First-principles data

At the DFT (PBEsol) level, GeIn2S4 (space group C2/m) shows a harmonic mean of the directional hole effective masses of 0.345 m_0.

According to DFT (r2SCAN), BiNiSe (space group P213) has a Bi 6s PDOS at E_F (states/eV/Bi atom) of 0.060, a Bi 6p PDOS at E_F (states/eV/Bi atom) of 0.21, a Ni 3d PDOS at E_F (states/eV/Ni atom) of 0.79 and a Se 4p PDOS at E_F (states/eV/Se atom) of 0.36.

At the r2SCAN with HSE06 band edges level, O_P in CdGa4P4S (space group No. 160) (3a site at x = 0, y = 0, z = 0.05, growth conditions giving the lowest defect formation energy) shows an E_form at the VBM (q = +1) of 0.96 eV, an E_form at the VBM (q = 0) of 2.24 eV and an E_form at the VBM (q = -1) of 3.54 eV.

At the r2SCAN+rVV10 level, PbFCl-type NdOCl (001)/tetragonal AgGaS2 (101) shows a work of separation W_sep of 0.260 J/m^2, a shortest distance across the interface of 2.79 Å and an interface dipole of -0.313 eV.